{"compound": "Lu2Cu2O5", "space_group": "Pna21", "method": "r2SCAN+U+rVV10", "unit cell volume (Z = 4) [Å³]": 443.9, "volume per atom [Å³]": 12.33}
{"compound": "BaPdAlSi2", "space_group": "I4mm", "method": "optB88-vdW", "conventional cell volume [Å³]": 213.6, "number of formula units Z": 2}
{"compound": "SrPbTiSnO₆", "space_group": "F4̄3m", "method": "MACE-MPA-0 (machine-learned potential)", "volume of the conventional unit cell (Z = 4) [Å³]": 525.2, "volume per atom [Å³]": 13.13}
{"compound": "RbAl₃TeO₈", "space_group": "R3̄m", "method": "r2SCAN+rVV10", "volume of the conventional unit cell (hexagonal axes, Z = 3) [Å³]": 587.3, "volume per atom [Å³]": 15.06}
{"compound": "NaLiZnS₂", "space_group": "P3m1", "method": "r2SCAN meta-GGA", "unit cell volume [Å³]": 90.95, "number of formula units Z": 1}
{"compound": "TmPdGa₂", "space_group": "Cmcm", "method": "r2SCAN meta-GGA", "unit-cell volume [Å³]": 284.6, "number of atoms in the cell": 16, "volume per atom [Å³]": 17.79}
{"compound": "Ag₂NbO₃", "space_group": "P2₁/c", "method": "r2SCAN+rVV10", "volume of the conventional unit cell [Å³]": 334.1, "number of atoms in the cell": 24, "volume per atom [Å³]": 13.92}
{"compound": "rock-salt BaTe", "space_group": "Fm-3m", "method": "PET-MAD-S 1.6 (machine-learned potential)", "conventional cell volume [Å³]": 349.4, "number of atoms in the cell": 8}
{"compound": "cesium bifluoride", "space_group": "C2/m", "method": "DFT (PBEsol)", "unit cell volume [Å³]": 183.2, "number of atoms in the cell": 8}
{"compound": "Na9Li4Fe3Zr4Ti4O27", "space_group": "P321", "method": "r2SCAN meta-GGA", "unit cell volume (Z = 1) [Å³]": 570.2, "volume per atom [Å³]": 11.18}
{"compound": "SmPdPb", "space_group": "P6̄2m", "method": "r2SCAN meta-GGA", "conventional cell volume (Z = 3) [Å³]": 210.6, "volume per atom [Å³]": 23.40}
{"compound": "Rb₂Au₂HfTe₄", "space_group": "C2/m", "method": "PET-OMat-S (machine-learned potential)", "cell volume (18 atoms) [Å³]": 582.7, "volume per atom [Å³]": 32.37}
{"compound": "HfZrCl₄Br₄", "space_group": "P2", "method": "HSE06+D3(BJ)", "unit cell volume [Å³]": 290.8, "number of atoms in the cell": 10}
{"compound": "ZrN", "space_group": "P-6m2", "method": "WC", "unit cell volume [Å³]": 24.38, "number of atoms in the cell": 2}
{"compound": "Cs3SrNp2O9", "space_group": "P3m1", "method": "r2SCAN+U", "unit-cell volume (Z = 1) [Å³]": 266.8}
{"compound": "Na₂ClBr", "space_group": "R3̄m", "method": "PET-OMAD-S (machine-learned potential)", "unit cell volume (hexagonal axes, 12 atoms) [Å³]": 288.8, "volume per atom [Å³]": 24.06}
{"compound": "YZrN₂", "space_group": "R3̄m", "method": "r2SCAN+rVV10", "unit cell volume (hexagonal axes, Z = 3) [Å³]": 156.8}
{"compound": "KNaMg2H2F4", "space_group": "P4/mmm", "method": "r2SCAN+rVV10", "unit cell volume [Å³]": 119.4, "number of atoms in the cell": 10}
{"compound": "SrAlGeH", "space_group": "P3m1", "method": "HSE06 hybrid DFT", "unit cell volume [Å³]": 77.48, "number of formula units Z": 1}
{"compound": "WSi₂P₄", "space_group": "P6₃/mmc", "method": "r2SCAN meta-GGA", "cell volume (14 atoms) [Å³]": 268.4}
{"compound": "V₅WAl₂", "space_group": "P4̄m2", "method": "r2SCAN meta-GGA", "volume of the conventional unit cell [Å³]": 112.2, "number of atoms in the cell": 8}
{"compound": "AgCdAsO₄", "space_group": "Fdd2", "method": "r2SCAN meta-GGA", "volume of the unit cell [Å³]": 763.8, "number of formula units Z": 8, "volume per atom [Å³]": 13.64}
{"compound": "Ag₂HgSiSeS₃", "space_group": "Pc", "method": "r2SCAN+rVV10", "conventional cell volume [Å³]": 363.0, "number of formula units Z": 2}
{"compound": "Sc₄MgAg", "space_group": "P4/mmm", "method": "r2SCAN+SOC", "unit cell volume [Å³]": 138.0, "number of atoms in the cell": 6}